Calculated properties

crystal, symmetry, case, theory, remark, result, experiment
Ga4AsN3, P-43m, -, PET-OMAD-S (machine-learned potential), -, Voigt–Reuss–Hill shear modulus 67.50 GPa; VRH Young's modulus 173.1 GPa; ω_max(Γ) of the simulation cell 522.5 cm^-1; enthalpy of mixing ΔH_mix from the F-43m end members GaAs and GaN 272.4 meV/atom; Voigt-Reuss-Hill Poisson ratio ν_VRH 0.282; estimated Vickers hardness (empirical correlation) 10.19 GPa, -
magnesite (magnesium carbonate), -, -, HSE06, -, E_f -2.12 eV per atom, "formation enthalpy -1095.8 kJ/mol (magnesite, 298.15 K)"
Ga4As3P, "P-43m, No. 215", -, GGA-PBEsol, -, electron band mass 0.05 m0, "GaP0.25As0.75 (alloy, F-43m): electron mass 0.15 m_e (5.7e+18 carriers per cm³, 300 K, n-type, reflectivity and Faraday rotation)"
RaMgCl4, "I41/a, No. 88", -, LDA, -, absorption length at 30.4 nm (TDDFT) 250.5 nm; absorption length at 58.4 nm (TDDFT) 10.7 nm; 30.4 nm reflectivity calculated with time-dependent DFT 0.24 %; 58.4 nm reflectivity calculated with time-dependent DFT 9.9 %; ratio of the absorption depth at 30.4 nm to that at 58.4 nm 23.5, -
ScBeSi2, "I4/mmm, No. 139", -, GGA-PBEsol, -, E_f -0.43 eV per atom, -
K3CoO2, P42/mnm, -, r²SCAN, the magnetic order is undecided, total magnetic moment per atom 0.33 μB/atom, -
MnAs2O5, "P1, No. 1", -, r2SCAN+U, -, total magnetic moment per atom 0.00 μB/atom, -
sodium antimonide, "Fm-3m, No. 225", using the Na3As cell parameters, GGA-PBEsol, -, mean nearest-neighbour distance 3.071 angstrom; average distance from the Sb site to its 8 nearest neighbors 3.071 angstrom, -